Calculations on KAu in F-43m with PBE yield a magnetic moment of 0.00 μB/formula unit.
With PBEsol+U, we obtain for plutonium oxyfluoride (PuOF) in P4/nmm, #129 (remark: other calculations of this phase find no net moment) a total spin moment per formula unit of 5.00 μB.
With r²SCAN+U+rVV10, we obtain for inverse spinel nickel aluminate in Imma, #74 a total magnetic moment of 0.00 μB/formula unit.
Calculations on CrMnV2O8 in C2/m with LDA (remark: another spin order may be lower) yield a net moment per formula unit of 6.89 μB.
Calculations on Mn2CuRbCl8 in P-3, #147 with r²SCAN+U+rVV10 yield a magnetic moment of 8.00 μB per formula unit.
Calculations on Co19Si8B4 in C2 with r²SCAN yield a magnetic moment of 16.04 μB per formula unit.
With r²SCAN, we obtain for Na3Ag8Pb in R3m a total magnetic moment of 0.00 μB per formula unit.
Calculations on BeLi2C in P3m1, #156 with r²SCAN yield a magnetic moment of 0.00 μB/formula unit.
With r²SCAN+U, we obtain for Co2Nb2O7 in C2/m a total spin moment of 0.00 μB per formula unit.
Calculations on ZnCu2BaSe3 in P42/mmc, #131 with r²SCAN+rVV10 yield a net magnetic moment of 0.00 μB per formula unit.
With r²SCAN, we obtain for ScHf3C4 in Pm-3m a total magnetization per formula unit of 0.00 μ_B.
With LDA, we obtain for In3AuPt2Gd3 in P-62m, #189 (remark: another spin order may be lower) a total spin moment of 21.16 μB/formula unit.